First-principles data

Li2P3 in C2/m / r2SCAN / formation energy per atom -0.52 eV/atom
La6FeCoSn2 in I4mm, tetragonal / r2SCAN / formation energy per atom -0.41 eV/atom
Y2Si4N7 in Cm, monoclinic / r2SCAN / formation energy per atom -1.45 eV/atom
Mn2Co6C in Fm-3m / r2SCAN / formation energy per atom 0.08 eV/atom
CdIn2Se3S in P1, triclinic / r2SCAN+rVV10 / formation energy per atom -0.72 eV/atom
Ca6S5Te in C2/m, monoclinic / PET-OMAD-S (machine-learned potential) / formation energy per atom -2.10 eV/atom
Cu4ZnO3 in C2, monoclinic / r2SCAN / formation energy per atom -0.74 eV/atom
Bi2Ga4O9 in Pbam / PBE0 / formation energy per atom -1.72 eV/atom
Na6U2Mo4O21 in P-1, triclinic / r2SCAN / formation energy per atom -2.48 eV/atom
ScPtCoCu in Pmmm / WC (remark: doubtful: it includes the strain energy of another functional's geometry) / formation energy per atom -0.51 eV/atom
Sr0.917Ca0.083Ta2O6 in Pnma, orthorhombic, random mixed crystal / r2SCAN / formation energy per atom -3.29 eV/atom
Hf6W3Pd2Au in Cmmm, orthorhombic / SOGGA / formation energy per atom -0.33 eV/atom
CePd2Zn3 in P6/mmm, hexagonal / r2SCAN / formation energy per atom -0.61 eV/atom
Mn2GaC in R-3m / r2SCAN / formation energy per atom -0.14 eV/atom
NaTlNiF6 in P-31c, trigonal / r2SCAN+U / formation energy per atom -2.33 eV/atom
MoMnRh6 in P4/mmm, tetragonal / r2SCAN / formation energy per atom -0.27 eV/atom
CaGdCo4As4 in P4/mmm, tetragonal / r2SCAN / formation energy per atom -0.66 eV/atom
Fe2Ni4SeS3 in Cm / PET-OMat-S (machine-learned potential) / formation energy per atom -0.27 eV/atom
Ce2Mn3Cu9P7 in P-6 / r2SCAN / formation energy per atom -0.57 eV/atom
ZrPdZnIn in F-43m, cubic / r2SCAN / formation energy per atom -0.51 eV/atom
In2S3 in I41md / PET-OMat-S+D3(BJ) (machine-learned potential) / formation energy per atom -0.58 eV/atom [experiment: In2S3 (SOL-A): formation enthalpy = -85 kcal/mol (298 K)]
Ta3V3Sn2 in R32, rhombohedral / r2SCAN / formation energy per atom -0.09 eV/atom
NiGa2S4 in C2 / r2SCAN / formation energy per atom -0.69 eV/atom
Hf0.625Ti0.375O2 in P2_1/c, monoclinic, random mixed crystal / r2SCAN / formation energy per atom -3.59 eV/atom
Zr3Co in Pnma, orthorhombic / r2SCAN / formation energy per atom -0.12 eV/atom
UAl3 in Pm-3m, cubic / PET-OMat (a learned potential that was trained on PBE), at its own relaxed structure and not DFT's / formation energy per atom -0.14 eV/atom [experiment: formation enthalpy = -114.3 kJ/mol]
Fe3PtNi4 in C2/m, monoclinic / PBEsol / formation energy per atom -0.09 eV/atom
VHg2 in I4/mmm, tetragonal / MACE-MPA-0 (machine-learned potential) / formation energy per atom 0.35 eV/atom
K2Mg(CO3)2 in R-3m, rhombohedral / vdW-DF3-opt2 / formation energy per atom -2.06 eV/atom
Ca3SnO4 in C2/m, monoclinic / r2SCAN / formation energy per atom -2.73 eV/atom
Cs2AcPu3O12 in C2/m, monoclinic / r2SCAN / formation energy per atom -2.75 eV/atom
PbZnF6 in R-3, rhombohedral / r2SCAN / formation energy per atom -2.29 eV/atom